DFT results

r2SCAN+rVV10 with HSE06 band edges predicts that In vacancy in In2GeSe in I-42d (remark: further charges may be stable) has a transition level above valence band (+1/-1) of 0.37 eV and a transition level below conduction band (+1/-1) of 0.12 eV. r2SCAN+rVV10 predicts that hexagonal CaMo6Te6 in P-6, #174 has a resistivity times mean free path along worst axis of 490 ×10⁻¹⁶ Ω m².